GaCuPdCa [R3m, no. 160] | HSE06 (remark: doubtful: it includes the strain energy of another functional's geometry) | enthalpy of formation -0.57 eV per atom